First-principles data

WMo3S2Se6 (space group P3m1) | rev-vdW-DF2 | cell volume V 237.8 Å³ | number of formula units Z 1
monoclinic GeSSe (space group C2/m) | PET-OMat-S+D3(BJ) (machine-learned potential) | cell volume V 326.4 Å³ | number of atoms in the cell 12 | volume per atom 27.20 Å³
bct indium metal | r2SCAN meta-GGA | cell volume V (2 atoms) 52.70 Å³
orthorhombic barium pyroarsenate (space group Imma) | GGA-PBEsol | cell volume V (Z = 4) 574.4 Å³
monoclinic calcium iridate (space group P2₁/m) | r2SCAN meta-GGA | cell volume V (30 atoms) 340.8 Å³
rhombohedral ordered GaP₀.₅Sb₀.₅ (space group R3m) | GGA-PBEsol | cell volume V (hexagonal axes, 12 atoms) 290.2 Å³ | volume per atom 24.18 Å³
Ge2CdBi2 (space group I4/mmm) | r2SCAN meta-GGA | cell volume V 255.4 Å³ | number of formula units Z 2
monoclinic Ga₄O₈Si (space group C2/m) | GGA-PBEsol | cell volume V 273.7 Å³ | number of formula units Z 2 | volume per atom 10.53 Å³
tetragonal YGaN₂ (yttrium gallium nitride) (space group P4̄m2) | GGA-PBEsol | cell volume V (Z = 1) 57.74 Å³
body-centered cubic elemental sodium | GGA-PBEsol | cell volume V (2 atoms) 72.63 Å³ | volume per atom 36.31 Å³
tetragonal Lu-Zn-Ga compound Lu₃Zn₂Ga (space group P4/mmm) | r2SCAN meta-GGA | cell volume V 124.4 Å³ | number of formula units Z 1
cubic Pd-Co-Ni compound PdCoNi₂ (space group F4̄3m) | SevenNet-l3i5 (machine-learned potential) | cell volume V 193.7 Å³ | number of formula units Z 4